Computed values

With DFT (r2SCAN), we obtain for orthorhombic TiNbAs (Pmmn, #59) an abs(C_Q) for Nb of 19.9 MHz, a highest NQR transition frequency for Nb of 3.29 MHz, a principal component of the electric field gradient at the arsenic site of -2.92 ×10²¹ V/m², an asymmetry parameter of the electric field gradient at As of 0.83, an abs(C_Q) for As of 21.9 MHz and a highest NQR transition frequency for As of 12.2 MHz.

Calculations on monoclinic CaSc2Te4 (P2/m, #10) with r2SCAN+rVV10 yield a m_e* of 0.46 m_e.

Calculations on tetragonal Y5Si2Sb (I4/mcm, #140) with DFT (r2SCAN) (remark: metallic, and in good metals electrons carry most of the heat) yield a bulk-to-shear modulus ratio of 1.77, a speed of sound (longitudinal) of 4.69 km s⁻¹, a transverse sound velocity of 2.66 km s⁻¹, a Debye velocity of 2.96 km s⁻¹, a Debye temperature θ_D of 298 K and a κ_ph,min of 0.64 W/m-K.

Calculations on CdCN2 (I-42d) (+1.5% biaxial strain in the (100) plane, other dimensions held) with PET-OMAD-S+D3(BJ) (machine-learned potential) yield a lowest Γ-point phonon frequency excluding acoustic modes (imaginary reported as negative) of 29.53 1/cm.

Calculations on cubic Co7NiSi16 (Fm-3m, #225) (at 600 kelvin) with DFT (r2SCAN) (remark: metallic, and in good metals electrons carry most of the heat; by r2SCAN, their part is 79 W/(m K) at 300 K; the lattice part leaves out scattering by electrons, so may be too high) yield a κ_ph of 11 W/m-K, an isotopically pure lattice thermal conductivity of 11 W/m-K, a κ_ph with boundary scattering for 100 nm grains of 8.6 W/m-K, a lattice component of thermal diffusivity of 3.5 mm²/s, a constant-volume heat capacity of 3.16 MJ/(m³ K) and a heat-capacity-weighted mean anharmonic linewidth relative to frequency (%) of 1.5.

Calculations on cubic La4Sb3 (I-43d, #220) with PBEsol+SOC yield an unscreened plasma energy ħω_pl of 2.0 eV, a root-mean-square Fermi velocity of 0.20 ×10⁶ m/s, a ħω_ln of 10 meV, an α²F(ω)/ω-weighted RMS phonon energy of 11 meV, a λ⟨ω²⟩ of 71 meV² and a median phonon energy weighted by α²F(ω)/ω of 10 meV.

With DFT (r2SCAN), we obtain for the (100) surface of Y3Pd (Pnma) (ending in 2 Y over Pd) a workfunction of 2.76 eV.

Calculations on tetragonal TiFe2In (P4/mmm, #123) with r2SCAN+SOC (remark: doubtful) yield a N(E) within ~0.2 eV of E_F of 0.765 states/eV per atom, a maximum spin magnetic moment on a single atom of 2.140 Bohr magnetons and a maximum absolute site-resolved orbital moment m_orb of 0.082 Bohr magnetons.

With r2SCAN+rVV10, we obtain for triclinic C14H34B18CoOS4 (P1, #1) a nearest-neighbour H–O distance of 0.96 Å, a nearest-neighbour H–C distance of 1.08 Å, a nearest-neighbour H–B distance of 1.18 Å, a closest C–C contact distance of 1.36 Å, a nearest-neighbour B–O distance of 1.41 Å and a nearest-neighbour C–S distance of 1.72 Å.

Calculations on rhombohedral NaSr3CoO6 (R-3c, #167) with r2SCAN+U yield a pressure coefficient of the band gap dE_g/dP of -4.7 meV/GPa, a computed hydrostatic deformation potential of the gap (dE_g/dlnV) of 0.49 eV, a computed change in the smallest direct energy gap per unit volumetric strain of 0.18 eV, a logarithmic volume derivative of the magnetic moment of 0.60 and a bulk modulus (K) of 103 GPa.

Calculations on Cs2AgAlF6 (Fm-3m) with hybrid DFT (HSE06) yield a computed minimum direct band gap of 5.70 eV and a computed band gap including spin-orbit coupling of 5.62 eV.

Calculations on orthorhombic CoRh5Pt6 (Immm, #71) with DFT (r2SCAN) yield a size of the spin moment per cobalt atom with spin-orbit interaction included of 2.28 Bohr magnetons, a size of the spin moment per platinum atom with spin-orbit interaction included of 0.28 Bohr magnetons and a total spin mag. moment incl. SO coupling of 6.29 μB per formula unit.